First-principles data

Formula & Symmetry & Case & Theory & Remark & Net magnetic moment [μB per atom] \\
\hline
Ni$_{18}$Co$_{5}$O$_{24}$ & P$\bar{3}$m1 & - & r2SCAN+U & the magnetic order is undecided & 0.02 \\
Ba$_{5}$Ga$_{6}$O$_{14}$ & Cmc2$_{1}$ & - & r2SCAN+rVV10 & - & 0.00 \\
CaFe$_{2}$Al$_{3}$ & P4/mmm & - & r²SCAN & - & 0.76 \\
La$_{3}$FeBi & P6$_{3}$/mmc & - & r2SCAN+rVV10 & - & 0.00 \\
ZnCoAs2O7 & P21/c & - & r2SCAN+U & - & 0.00 \\
TlGeVO5 & P31 & - & r2SCAN+rVV10 & - & 0.00 \\
NbMnFe4 & F-43m & - & r²SCAN & - & 1.99 \\
Na2NpF6 & C2 & - & r²SCAN & - & 0.00 \\
VS & P6$_{3}$/mmc & - & r²SCAN & - & 0.00 \\
Pb2YNpO6 & P21/c & - & r2SCAN+U & - & 0.00 \\
WCr$_{2}$PtP & P4/mmm & - & TM & - & 0.00 \\
IrO2 & P42/mnm & - & revPBE & - & 0.00 \\
betaII-Li$_{2}$ZnSiO$_{4}$ & - & - & r²SCAN & - & 0.00 \\
RbLi2PuCl6 & R-3 & - & r2SCAN+U & - & 0.50 \\
NiO & Fm-3m & spins alternating (111) planes & HSEsol & - & 0.00 \\
Li$_{2}$V(CO$_{3}$)(PO$_{4}$) & P2$_{1}$ & - & r2SCAN+U & - & 0.17 \\